DFT results

Calculations on elpasolite Cs2KYF6 with r2SCAN yield an electron effective mass of 0.49 mₑ.